## Au$_2$Ca$_5$ [C2/c, No. 15]
PET-MAD-S 1.6 (machine-learned potential) results
unit cell volume (Z = 4): 885.5 Å³
volume per atom: 31.63 Å³

## antimony [I4/mmm, No. 139]
SCAN results
unit cell volume: 54.52 Å³
number of atoms in the cell: 2
volume per atom: 27.26 Å³

## GaAlP2 [Pmc21]
PBEsol results
unit cell volume: 162.4 Å³
number of formula units Z: 2

## Sc4In2GaN7 [I4mm]
r²SCAN results
unit cell volume: 324.8 Å³
number of atoms in the cell: 28
volume per atom: 11.60 Å³

## Ta2Ni2Pt [P4/mbm]
r²SCAN results
unit cell volume: 142.5 Å³
number of atoms in the cell: 10

## ordered Cs$_{0.5}$Li$_{0.5}$Br [P4/nmm, No. 129]
r²SCAN+rVV10 results
unit cell volume (8 atoms): 258.3 Å³

## Se$_3$Ti$_2$ [P2$_1$/m, No. 11]
r²SCAN results
unit cell volume (Z = 2): 208.4 Å³

## Ag$_4$AlGa$_3$Zr$_4$ [Imm2, No. 44]
PBEsol results
remark: doubtful: it relaxed to a cell whose proportions differ from the given one's by over 8%
unit cell volume (24 atoms): 428.6 Å³
volume per atom: 17.86 Å³